Calculated properties

- Rb3SbS3 in P213, #198: r2SCAN and r2SCAN+rVV10 optical dielectric constant 3.54, ε0 − ε∞ 4.00, RI 1.88, birefringence magnitude 0.000, reflectivity below the band gap 0.094, clamped-ion polarisability 25.5 Å³ per formula unit
- Sn2Al3MnY3 in P-62m, #189: MACE-MPA-0 (machine-learned potential) c44 61.72 GPa, VRH Poisson's ratio 0.255, polycrystalline longitudinal sound velocity 4.987 km s⁻¹, aggregate shear-wave velocity VS 2.860 km s⁻¹, θD from elastic constants 336.9 K
- ZnKRb2F6 in I4/m, #87: r2SCAN average Bader charge of Rb 0.91 e, average Bader charge of K 0.89 e, average Bader charge of Zn 1.71 e, average Bader charge of F -0.74 e
- rubidium cadmium chloride in Pnma, #62, cadmium antisite on the rubidium site (Cd_Rb): r2SCAN+rVV10 with HSE06 band edges full width at half maximum of the emission band at room temperature for hole capture at charge 0 0.61 eV
- phenakite-type lithium selenate, at 300 K: r2SCAN lattice thermal conductivity along the a axis 3.5 W m-1 K-1, b-axis lattice thermal conductivity 3.5 W m-1 K-1, c-axis lattice thermal conductivity 5.6 W m-1 K-1
- InPt8Ca3 in R3m, #160: r2SCAN lightness (L*) 80, CIE a* 0.00, colour coordinate b* 1, CIELAB chroma 1
- ZnCu2Mn in Fm-3m, #225: r2SCAN slope of ln(magnetic moment) vs. ln(volume) 0.43, B 123 GPa
- Nb4Zr5In5N6 in P3m1, #156: r2SCAN K0 159 GPa